Computed values

When AuBGeS4 (I-4) is calculated with MS0, the unit-cell volume is 272.7 Å³, the number of atoms in the cell is 14 and the volume per atom is 19.48 Å³. When the Ba-Au compound BaAu2 (P6/mmm) is calculated with rMS-RPBEl, the unit-cell volume is 86.20 Å³, the number of atoms in the cell is 3 and the volume per atom is 28.73 Å³. We ran r²SCAN on Sc4Ni3Ga (R-3m) and found that its unit-cell volume (hexagonal axes, Z = 3) is 392.6 Å³. When manganese beryllium aluminum boride (Mn4BeAlB4) (I-4m2) is calculated with r²SCAN, the unit-cell volume (20 atoms) is 176.4 Å³ and the volume per atom is 8.820 Å³. We ran r²SCAN on scandium aluminum oxide (ScAlO3) (P6_3/mmc) and found that its unit-cell volume (10 atoms) is 103.5 Å³. We ran r²SCAN on francium rhodium fluoride (Fr2RhF5) (P4/mmm) and found that its unit-cell volume (Z = 1) is 185.4 Å³. We ran r²SCAN on C14 HfAl2 (P63/mmc) and found that its unit-cell volume is 205.0 Å³ and its number of atoms in the cell is 12. We ran HSE03 on HfMoSi2C4 (P3m1) and found that its unit-cell volume is 98.11 Å³ and its number of formula units Z is 1. We ran r²SCAN on TlCu2F4 (C2/c) and found that its unit-cell volume is 418.3 Å³ and its number of atoms in the cell is 28. We ran PBEsol on rubidium thallium iodide (Rb2TlI3) (Immm) and found that its unit-cell volume (Z = 2) is 549.0 Å³. When TiNb3S4Se4 (P3m1) is calculated with rVV10, the unit-cell volume is 259.2 Å³ and the number of formula units Z is 1. We ran r2SCAN+D4 on BiSeI (Pnma) and found that its unit-cell volume is 404.0 Å³ and its number of formula units Z is 4.